Simulation summary

crystal & symmetry & functional & mixing energy relative to BaAg$_2$O$_2$ and BaCu$_2$O$_2$ in the I41/amd structure [meV per atom] \\
\hline
BaCuAgO$_2$ (barium copper silver oxide) & No. 15 & PBEsol & -10.26 \\